Simulation summary

Task: estimate the r2SCAN result for Fe2Al9 [P21/c].
Answer: upper limit of the phonon spectrum 451 1/cm, average phonon frequency 247 1/cm, ΘD from the first moment of the phonon DOS 474 K, largest gap in the vibrational density of states (VDOS) 23 1/cm, vibrational zero-point energy 46.0 meV per atom and specific heat at constant volume at 298 K 0.680 kJ/(kg K)

Q: What does r2SCAN+rVV10 give for Sn2Cl3F [C2/m]?
A: The computed direct band gap is 2.83 eV and the computed band gap with SOC is 2.59 eV.

Task: estimate the r2SCAN result for CCr₃Ta₃ [No. 227].
Answer: modulus of elasticity in shear 153 GPa, Young modulus 387 GPa, Poisson ratio 0.26, ρ_calc 12.6 g cm⁻³, bulk modulus (K) 273 GPa and universal anisotropy index A^U 0.01

Q: What does HSE06 give for Nb₆PdW(1 0 0) surface [No. 139] (thickness t = 11.4 Å)?
A: The density of states within about 0.2 eV of the Fermi energy is 0.792 states/eV per atom.